Computed values

DFT (r2SCAN) predicts that Nb2 Ni1 P1 (#11) has a field gradient Vzz (Ni) of -1.40 ×10²¹ V/m², a field gradient's asymmetry (Ni) of 0.60, a quadrupole coupling size (Ni) of 5.48 MHz, a highest NQR line (Ni) of 2.90 MHz, a field gradient Vzz (P) of 0.55 ×10²¹ V/m² and a field gradient's asymmetry (P) of 0.63.

DFT (r2SCAN) gives Hf2ZnGe4 (Cmcm) a field gradient Vzz (Zn) of 0.08 ×10²¹ V/m², a field gradient's asymmetry (Zn) of 0.08, a quadrupole coupling size (Zn) of 0.221 MHz and a highest NQR line (Zn) of 0.066 MHz.

DFT (r2SCAN) gives Hf1 Nb1 Ti1 (#12) a field gradient Vzz (Hf) of -10.6 ×10²¹ V/m², a field gradient's asymmetry (Hf) of 0.78, a quadrupole coupling size (Hf) of 860 MHz, a highest NQR line (Hf) of 172 MHz, a field gradient Vzz (Ti) of 2.91 ×10²¹ V/m² and a field gradient's asymmetry (Ti) of 0.43.

DFT (r2SCAN) gives Ba1 Ca4 Si3 (#123) a field gradient Vzz (Ba) of 7.44 ×10²¹ V/m², a field gradient's asymmetry (Ba) of 0.00, a quadrupole coupling size (Ba) of 42.5 MHz, a highest NQR line (Ba) of 21.2 MHz, a field gradient Vzz (Ca) of -0.60 ×10²¹ V/m² and a field gradient's asymmetry (Ca) of 0.96.

DFT (r2SCAN) gives Gd1 La5 N6 (#1) a field gradient Vzz (Gd) of 5.41 ×10²¹ V/m², a field gradient's asymmetry (Gd) of 0.63, a quadrupole coupling size (Gd) of 166 MHz and a highest NQR line (Gd) of 88.3 MHz.

DFT (r2SCAN) predicts that Fe2 Nd1 Si2 (#139) has a field gradient Vzz (Fe) of -1.53 ×10²¹ V/m², a field gradient's asymmetry (Fe) of 0.00, a field gradient Vzz (Si) of 2.23 ×10²¹ V/m² and a field gradient's asymmetry (Si) of 0.00.

r2SCAN+rVV10 gives Ba2 Hg1 Li3 Sb4 (#115) a field gradient Vzz (Ba) of -2.81 ×10²¹ V/m², a field gradient's asymmetry (Ba) of 0.82, a quadrupole coupling size (Ba) of 16.0 MHz and a highest NQR line (Ba) of 8.87 MHz.

r2SCAN+rVV10 predicts that C2HN3PbS (#61) has a field gradient Vzz (Pb) of -10.1 ×10²¹ V/m², a field gradient's asymmetry (Pb) of 0.26, a field gradient Vzz (H) of 2.88 ×10²¹ V/m², a field gradient's asymmetry (H) of 0.07, a quadrupole coupling size (H) of 0.199 MHz and a highest NQR line (H) of 0.153 MHz.

r2SCAN+rVV10 predicts that Au2 Ba2 Bi1 (#71) has a field gradient Vzz (Ba) of 5.17 ×10²¹ V/m², a field gradient's asymmetry (Ba) of 0.68, a quadrupole coupling size (Ba) of 29.5 MHz, a highest NQR line (Ba) of 15.8 MHz, a field gradient Vzz (Bi) of -58.1 ×10²¹ V/m² and a field gradient's asymmetry (Bi) of 0.36.

r2SCAN+U gives Ba1 Cl1 F1 Mn1 O4 P1 (#14) a field gradient Vzz (Ba) of 7.11 ×10²¹ V/m², a field gradient's asymmetry (Ba) of 0.63, a quadrupole coupling size (Ba) of 40.6 MHz, a highest NQR line (Ba) of 21.6 MHz, a field gradient Vzz (Mn) of -2.59 ×10²¹ V/m² and a field gradient's asymmetry (Mn) of 0.35.

r2SCAN+rVV10 predicts that Cs2TlGaCl6 (Fm-3m) has a field gradient Vzz (Cs) of 0.00 ×10²¹ V/m², a field gradient Vzz (Tl) of 0.00 ×10²¹ V/m², a field gradient Vzz (Ga) of 0.00 ×10²¹ V/m², a field gradient Vzz (Cl) of 13.5 ×10²¹ V/m², a field gradient's asymmetry (Cl) of 0.00 and a quadrupole coupling size (Cl) of 26.7 MHz.

r2SCAN+rVV10 predicts that Cl6 Ge1 Zr1 (#12) has a field gradient Vzz (Zr) of -2.22 ×10²¹ V/m², a field gradient's asymmetry (Zr) of 0.36, a quadrupole coupling size (Zr) of 9.46 MHz, a highest NQR line (Zr) of 2.77 MHz, a field gradient Vzz (Ge) of 4.03 ×10²¹ V/m² and a field gradient's asymmetry (Ge) of 0.30.